First-principles data

We ran EAM (force field) on monoclinic Ag$_{2}$Au$_{7}$Cu (C2, no. 5) and found that its unit-cell volume (Z = 2) is 328.0 Å³ and its volume per atom is 16.40 Å³.
When monoclinic Al$_{5}$Ni (C2/m, no. 12) is calculated with GGA-PBEsol, the cell volume V (12 atoms) is 175.2 Å³ and the volume per atom is 14.60 Å³.
We ran PET-OMAD-S (machine-learned potential) on trigonal CdZn$_{3}$Mg$_{2}$SSe$_{5}$ (P3m1, no. 156) and found that its unit cell volume is 287.4 Å³ and its number of formula units Z is 1.
We ran GGA-PBEsol on rhombohedral zinc tin arsenide (R3m, no. 160) and found that its unit-cell volume (hexagonal axes) is 299.3 Å³, its number of formula units Z is 3 and its volume per atom is 24.94 Å³.
When DyMn2Ge2 (I4/mmm) is calculated with r²SCAN, the unit cell volume is 180.2 Å³ and the number of atoms in the cell is 10.
When monoclinic CSi$_{3}$O$_{8}$ (C2, no. 5) is calculated with LDA+U, the conventional cell volume (Z = 2) is 249.1 Å³.
We ran N12 on rhombohedral trinickel diselenide (R32, no. 155) and found that its volume of the unit cell (hexagonal axes, Z = 3) is 217.8 Å³.
We ran HSE on Ba4AsCl5 (Immm) and found that its unit cell volume is 735.6 Å³ and its number of formula units Z is 2.
We ran BEEF-vdW on monoclinic GaIn$_{3}$N$_{3}$Sb (Pm, no. 6) and found that its volume of the unit cell (8 atoms) is 162.1 Å³.
We ran r2SCAN+U on tetragonal V$_{2}$LaBaO$_{6}$ (P4/nmm, no. 129) and found that its volume of the conventional unit cell (Z = 2) is 243.2 Å³.
We ran r²SCAN on tetragonal Rb$_{4}$OSe (P4/mmm, no. 123) and found that its unit-cell volume is 203.9 Å³ and its number of atoms in the cell is 6.
We ran r2SCAN+rVV10 on Cu2ZnSnTe3Se (Cm) and found that its unit cell volume (Z = 2) is 428.3 Å³.
We ran GFN1-xTB (tight binding) on Pb6SSeTe4 (Cm) and found that its unit-cell volume (Z = 2) is 680.7 Å³.
When MgMnB14 (Imma) is calculated with r²SCAN, the unit cell volume (64 atoms) is 501.1 Å³.
When rock-salt hafnium carbide (Fm$\bar{3}$m, no. 225) is calculated with rSCAN, the unit-cell volume (Z = 4) is 99.09 Å³.
We ran PET-OMat-S (machine-learned potential) on tetragonal AgRh$_{2}$Sc$_{3}$ (P4/mmm, no. 123) and found that its cell volume is 108.2 Å³ and its number of atoms in the cell is 6.
When orthorhombic GaAgSr$_{2}$ (Amm2, no. 38) is calculated with GGA-PBEsol, the unit cell volume is 241.8 Å³ and the number of formula units Z is 2.
When tetragonal Ga$_{2}$InAsSb$_{2}$ (I$\bar{4}$m2, no. 119) is calculated with r²SCAN, the conventional cell volume is 343.4 Å³, the number of atoms in the cell is 12 and the volume per atom is 28.61 Å³.
When trigonal Sn$_{2}$Ba (P$\bar{3}$m1, no. 164) is calculated with GGA-PBEsol, the unit-cell volume is 103.1 Å³ and the number of atoms in the cell is 3.
We ran GGA-PBEsol on tetragonal ZnBa$_{3}$N$_{2}$O (P4/mmm, no. 123) and found that its conventional cell volume is 151.0 Å³, its number of atoms in the cell is 7 and its volume per atom is 21.57 Å³.
We ran rSCAN on NbAl (P-6m2) and found that its unit cell volume is 34.38 Å³, its number of atoms in the cell is 2 and its volume per atom is 17.19 Å³.
We ran r²SCAN on KCuCdS2 (Cmme) and found that its cell volume (20 atoms) is 490.3 Å³.
We ran r2SCAN+rVV10 on trigonal zinc cyanamide (P3$_{1}$21, no. 152) and found that its unit cell volume is 166.8 Å³ and its number of formula units Z is 3.
When tetragonal Ru$_{3}$Ir$_{5}$ (P4/mmm, no. 123) is calculated with BEEF-vdW, the unit cell volume (Z = 1) is 114.8 Å³ and the volume per atom is 14.35 Å³.